DFT results

crystal & symmetry & theory & result \\
\hline
Co2Ga2Ge & P-3m1 & GGA-PBEsol & volume of the unit cell 66.00 Å³; number of atoms in the cell 5 \\
intermetallic Pt2CuZn & No. 225 & r2SCAN+D3(BJ)-ATM & volume of the unit cell (16 atoms) 217.7 Å³; volume per atom 13.60 Å³ \\
intermetallic Hf3Ti2Ga3 & No. 193 & r2SCAN meta-GGA & volume of the unit cell (16 atoms) 289.8 Å³ \\
LaYGe (lanthanum yttrium germanide) & No. 139 & r2SCAN meta-GGA & volume of the unit cell 344.8 Å³; number of atoms in the cell 12; volume per atom 28.73 Å³ \\
In2SSeTe & No. 11 & vdW-DF2 & volume of the unit cell (10 atoms) 317.8 Å³; volume per atom 31.78 Å³ \\
Pb3TiO5 & P21 & r2SCAN+rVV10 & volume of the unit cell (Z = 2) 310.1 Å³; volume per atom 17.23 Å³ \\
Cs2V5O13 (cesium vanadium oxide) & No. 107 & r2SCAN+U & volume of the unit cell (Z = 2) 716.0 Å³ \\
intermetallic VRuRhPt & No. 47 & r2SCAN meta-GGA & volume of the unit cell (Z = 1) 55.20 Å³ \\
intermetallic InZn & No. 141 & vdW-DF-cx & volume of the unit cell (8 atoms) 161.2 Å³; volume per atom 20.15 Å³ \\
Hf10In3Sb3 (hafnium indium antimonide) & No. 42 & r2SCAN+rVV10 & volume of the unit cell 1368 Å³; number of atoms in the cell 64 \\
Sc4Ga3Si5 (scandium gallium silicide) & No. 8 & HSE06 hybrid DFT & volume of the unit cell (24 atoms) 414.6 Å³; volume per atom 17.27 Å³ \\
AgCd2GaS4 (silver cadmium gallium sulfide) & No. 31 & optB86b-vdW & volume of the unit cell 375.0 Å³; number of atoms in the cell 16; volume per atom 23.44 Å³ \\